DFT results

monoclinic Cs6HBr2Cl3 in C2/m was studied in r²SCAN+rVV10, where its electron density of states mass equals 1.0 m_e, its effective density of conduction states at 300 K equals 2.5e+19 per cm³, its distance to the next conduction band equals 0.02 eV, its hole mass equals 16 m_e, its hole density of states mass equals 10 m_e and its effective density of valence states at 300 K equals 7.9e+20 per cm³.
Within r2SCAN meta-GGA, orthorhombic Ti4CuO2 in Cmcm is found to have a permittivity at 633 nm (ε1) of 0.45 and a permittivity at 633 nm (ε2) of 21.
Within r²SCAN with spin–orbit coupling, tetragonal Sc4CoCu in P4/mmm is found to have an orbital moments (spins along c, Co) of 0.043 μB and an orbital moments (spins along a, Co) of 0.045 μB.
Within PET-OMAD-S (machine-learned potential), K2Sb2SSe3 in P1 is found to have a bulk modulus of 16 GPa.
Pt_In in rhombohedral AgInSe2 in R-3m (on 1 of 7 sublattice sites) was studied in r²SCAN+rVV10+SOC (remark: doubtful: it includes the strain energy of another functional's geometry), where its substitution energy equals 0.93 eV.
monoclinic KAgAsCl6 in C2 was studied in TM, where its calculated band gap equals 0.00 eV.
TbErAg2Se4 in Cmm2 was studied in r2SCAN meta-GGA, where its hole mass (along c) equals 0.57 m_e, its hole mass (along a) equals 0.59 m_e and its hole mass (along b) equals 0.59 m_e.
Na2Pt3In in R-3m was studied in r2SCAN meta-GGA, where its formation energy equals -0.49 eV per atom.
A dilute Co impurity in stannite-type Cu2HgSnS4 was studied in r2SCAN meta-GGA (remark: it replaces Hg; with a chemical potential of 0.0 eV for the replaced atom), where its heat of solution from its element equals -0.49 eV.
Within r2SCAN meta-GGA, hexagonal Hf2NbB6 in P6/mmm is found to have an interband ε2 (0.5 eV) of 30, an interband ε2 (0.75 eV) of 28, an interband ε2 (1 eV) of 22, an interband ε2 (1.25 eV) of 19, an interband ε2 (1.5 eV) of 14 and an interband ε2 (2 eV) of 12.
SrCu4P2 in R-3m was studied in r2SCAN meta-GGA (remark: metallic, and in good metals electrons carry most of the heat), where its bulk over shear modulus equals 3.17, its longitudinal sound speed equals 4.74 km/s, its transverse sound speed equals 2.23 km/s, its mean sound speed equals 2.51 km/s, its Debye temperature equals 299 K and its minimum lattice thermal conductivity equals 0.82 W/(m K).
Mobile holes (h⁺) in orthorhombic LaYO3 in Ibca was studied in HSE06 with spin–orbit coupling (remark: The holes are so heavy that they may hop rather than move in bands, which the calculation assumes), where its highest power factor over relaxation time (300 K) equals 7.6 ×10¹⁰ W/(m K² s), its highest power factor over relaxation time (600 K) equals 9.8 ×10¹⁰ W/(m K² s) and its highest power factor over relaxation time (900 K) equals 11 ×10¹⁰ W/(m K² s).
Within r²SCAN+rVV10 and r²SCAN, Ag2GaAlTe4 in I-4 (remark: signs depend on the cell's orientation) is found to have a piezoelectric strain coefficient (d14) of 4.6 pC/N, a piezoelectric strain coefficient (d15) of 0.6 pC/N, a piezoelectric strain coefficient (d31) of 0.3 pC/N and a piezoelectric strain coefficient (d36) of -1.0 pC/N.
MgHgS2 in Cm was studied in r2SCAN meta-GGA, where its elastic constant (C46) equals -0.2 GPa.
Within r2SCAN meta-GGA, tetragonal Sr2Ti2As2OF2(1 0 1) in I4/mmm (terminated by F over Sr) is found to have a work function of 2.05 eV.
Within r²SCAN+rVV10, monoclinic Na2In2Te3S in C2 is found to have a volume of 33.8 Å³ per atom.
cubic Pd2CuSb in Fm-3m was studied in r2SCAN meta-GGA (remark: metallic, and in good metals electrons carry most of the heat), where its bulk over shear modulus equals 7.01, its longitudinal sound speed equals 4.01 km/s, its transverse sound speed equals 1.39 km/s, its mean sound speed equals 1.58 km/s, its Debye temperature equals 188 K and its minimum lattice thermal conductivity equals 0.60 W/(m K).
Within PET-MAD-S 1.6 (machine-learned potential), Mg5CdS2Se4 in P1 is found to have a shear modulus (Hill average) of 18.24 GPa, a Young's modulus (Hill average) of 48.89 GPa, a Poisson's ratio (Hill average) of 0.340, a longitudinal speed of sound in a polycrystal of 4.754 km/s, a transverse speed of sound in a polycrystal of 2.339 km/s and an elastic Debye temperature of 265.7 K.
amorphous Co-Zr (12 at.% Zr, balance Co) was studied in r2SCAN meta-GGA (remark: a learned potential made the glass), where its density equals 8.53 g/cm³.
SrAuZn11 in C2/m was studied in r2SCAN meta-GGA, where its absorption of a small sphere in water (400 to 700 nm) equals 10 μm²/μm³ and its absorption of a small sphere in water (700 to 1350 nm) equals 2.7 μm²/μm³.
amorphous niobium silicon tantalum oxide (Si/(Nb+Si+Ta) = 0.22, Ta/(Nb+Si+Ta) = 0.08) was studied in r²SCAN+rVV10 (remark: a learned potential made the glass; the cells have voids), where its electronic dielectric constant equals 3.94 and its static dielectric constant equals 19.6.
ThNi2 in Cmmm (no spin) was studied in r2SCAN meta-GGA, where its density equals 10.68 g/cm³, its cohesive energy equals 5.45 eV/atom and its states at Fermi level equals 1.036 per eV per atom.
Within r2SCAN meta-GGA, monoclinic La2Cu2O5 in C2/m is found to have a rms displacement along one axis at 298 K (La) of 0.072 Å, a rms displacement along one axis at 298 K (Cu) of 0.074 Å and a rms displacement along one axis at 298 K (O) of 0.090 Å.
Within r²SCAN with spin–orbit coupling, mobile holes (h⁺) in triclinic Sc4Zr3O12 in P1 (remark: The holes are so heavy that they may hop rather than move in bands, which the calculation assumes) is found to have a highest power factor over relaxation time (300 K) of 8.4 ×10¹⁰ W/(m K² s), a highest power factor over relaxation time (600 K) of 9.9 ×10¹⁰ W/(m K² s) and a highest power factor over relaxation time (900 K) of 10 ×10¹⁰ W/(m K² s).
Within r²SCAN+D3(BJ), cubic Ba2SnPbO6 in Fm-3m (remark: doubtful: it includes the strain energy of another functional's geometry) is found to have an energy of mixing from BaSnO3 and BaPbO3 in the Pm-3m structure of 1.942 meV/atom.
Within r2SCAN meta-GGA, orthorhombic RbCa2ReN4 in Pmn21 is found to have a mean electron effective mass of 2.50 electron masses.
Within BEEF-vdW, orthorhombic Nb2Ru3IrCo2 in Pmm2 (under 10 GPa pressure) is found to have a volume of 13.6 Å³ per atom.
Within r²SCAN+rVV10 with HSE06 band edges, C_As in tetragonal CdAs2 in I4122 (in the growth limit that most favours this defect) is found to have a formation energy with Fermi level in mid gap of 3.21 eV.
Within r²SCAN with spin–orbit coupling, mobile holes (h⁺) in monoclinic Zn3In2F8 in C2/m is found to have a highest power factor over relaxation time (300 K) of 8.3 ×10¹⁰ W/(m K² s), a highest power factor over relaxation time (600 K) of 17 ×10¹⁰ W/(m K² s) and a highest power factor over relaxation time (900 K) of 24 ×10¹⁰ W/(m K² s).
Within r2SCAN meta-GGA, tetragonal ScCoC2 in P4/nmm is found to have a width of hyperbolic range of 0.00 eV and a mean interband ε2 from 800 to 2500 nm of 34.
monoclinic K2B2S7 in C2/c was studied in r2SCAN meta-GGA, where its nearest neighbours (B–S) equals 1.91 Å and its nearest neighbours (K–S) equals 3.22 Å.
Within r²SCAN with HSE06 band edges, V_O in triclinic BaY2Si2O7F2 in P-1 (lattice site 2i, frac. coords [0.29, 0.55, 0.64]) (remark: further charges may be stable) is found to have a transition level above valence band (+2/0) of 3.50 eV, a transition level below conduction band (+2/0) of 3.42 eV, a transition level above valence band (0/-1) of 6.13 eV and a transition level below conduction band (0/-1) of 0.80 eV.